Simulation summary

Crystal  Symmetry  Functional  Remark  Result
HfTi3Si4  Pmm2  PET-OMAD-S (machine-learned potential)  -  volume of the conventional unit cell 120.5 Å³; number of atoms in the cell 8; volume per atom 15.06 Å³
KNaSr3Ir8Si8  P4/nmm  r2SCAN+rVV10  -  volume of the conventional unit cell 785.0 Å³; number of formula units Z 2; volume per atom 18.69 Å³
Ba2Ti3Ta4O18  P2_1/c  r2SCAN meta-GGA  -  volume of the conventional unit cell 685.8 Å³; number of atoms in the cell 54; volume per atom 12.70 Å³
KSbO3  P-31m  r2SCAN meta-GGA  -  volume of the conventional unit cell (Z = 2) 165.9 Å³; volume per atom 16.59 Å³
La2YFeRu2Si6  C2  PET-OMat-S (machine-learned potential)  -  volume of the conventional unit cell 444.3 Å³; number of formula units Z 2
Ca2TiNbO6  P21/c  r2SCAN meta-GGA  -  volume of the conventional unit cell (20 atoms) 234.0 Å³
InGaSb2  I-42d  DFT (PBEsol)  -  volume of the conventional unit cell 502.8 Å³; number of formula units Z 4
Mo3PN4  P-6m2  r2SCAN+rVV10  -  volume of the conventional unit cell (48 atoms) 532.8 Å³
Se2O  C2  rev-vdW-DF2  doubtful  volume of the conventional unit cell (Z = 2) 114.1 Å³
Hf3GeO8  I-42m  r2SCAN meta-GGA  -  volume of the conventional unit cell 259.4 Å³; number of formula units Z 2; volume per atom 10.81 Å³
CuCrZrSe4  P4_122  r2SCAN meta-GGA  -  volume of the conventional unit cell 612.1 Å³; number of formula units Z 4
V2PdSi2  Immm  MS1  -  volume of the conventional unit cell (Z = 2) 136.0 Å³